Simulation summary

| Compound | Space group | Method | Bulk modulus in the random-phase approximation [GPa] |
|---|---|---|---|
| V3WN4 | P-6m2 | the RPA on the bulk modulus (on r2SCAN's orbitals) | 337 |
| Li4SrAs2 | R-3m | the RPA on the bulk modulus (on r2SCAN's orbitals) | 40.8 |